| Compound | Space group | Method | Remark | Result |
|---|---|---|---|---|
| KCo2S2 | I4/mmm | HSE06 | - | volume of the unit cell (10 atoms) 195.4 Å³ |
| GaAl4PAs4 | Imm2 | PBEsol | - | volume of the unit cell (20 atoms) 447.2 Å³ |
| MoRu3Si4 | R3 | SevenNet-l3i5 (machine-learned potential) | - | volume of the unit cell (hexagonal axes) 326.5 Å³; number of atoms in the cell 24; volume per atom 13.61 Å³ |
| Sc6BiSe3 | P21/m | r2SCAN | - | volume of the unit cell 454.3 Å³; number of formula units Z 2 |
| Hf3CN2 | Immm | PBEsol | - | volume of the unit cell 140.3 Å³; number of formula units Z 2 |
| KLu2F7 | Cmmm | PBE | - | volume of the unit cell 335.8 Å³; number of formula units Z 2 |
| NaLi2WO3F3 | R3 | PBEsol | - | volume of the unit cell (hexagonal axes) 339.4 Å³; number of atoms in the cell 30 |
| GaAlBAs3 | Imm2 | r²SCAN+D3(BJ) | - | volume of the unit cell (12 atoms) 232.3 Å³ |
| CaTi2SnS6 | P4/mmm | PBE | - | volume of the unit cell 213.3 Å³; number of formula units Z 1 |
| Ba2SrZr3O9 | Amm2 | SevenNet-l3i5 (machine-learned potential) | - | volume of the unit cell 456.7 Å³; number of atoms in the cell 30 |
| K2FeSe2 | Ibam | HISS | doubtful: it relaxed to a cell whose proportions differ from the given one's by over 8% | volume of the unit cell (20 atoms) 609.0 Å³ |
| lutetium stannate (Lu2Sn2O7) | C2/m | HSE06 | - | volume of the unit cell (22 atoms) 341.9 Å³; volume per atom 15.54 Å³ |
| SbSeS | Cm | rVV10 | - | volume of the unit cell 639.5 Å³; number of atoms in the cell 24; volume per atom 26.64 Å³ |
| ZnHfTeO6 | R3 | r²SCANh | - | volume of the unit cell (hexagonal axes, 27 atoms) 325.6 Å³ |
| Zn4HfGeO8 | C2/m | r2SCAN | - | volume of the unit cell 311.2 Å³; number of formula units Z 2; volume per atom 11.12 Å³ |
| AlSiAs4Te3 | P-3 | r²SCAN+rVV10 | - | volume of the unit cell 519.7 Å³; number of formula units Z 2; volume per atom 28.87 Å³ |
| RuCoAl2 | P4/mmm | PBEsol | - | volume of the unit cell 49.45 Å³; number of formula units Z 1 |
| LuNbO3 | Pnma | r²SCAN+rVV10 | - | volume of the unit cell (20 atoms) 237.2 Å³; volume per atom 11.86 Å³ |
| La2GaGe2 | Amm2 | r2SCAN | - | volume of the unit cell (Z = 4) 497.2 Å³ |
| zinc-blende CdTe | F-43m | LDA | - | volume of the unit cell (Z = 4) 260.7 Å³ |
| indium nitride (InN) | - | BEEF-vdW | - | volume of the unit cell 65.28 Å³; number of formula units Z 2; volume per atom 16.32 Å³ |
| Ca2PF | Pmmn | PBEsol | - | volume of the unit cell (8 atoms) 166.3 Å³; volume per atom 20.78 Å³ |
| CuCrTiS4 | P2/m | r2SCAN | - | volume of the unit cell 235.9 Å³; number of formula units Z 2 |
| NaBaBi | P-62m | PBE | - | volume of the unit cell (Z = 3) 338.9 Å³ |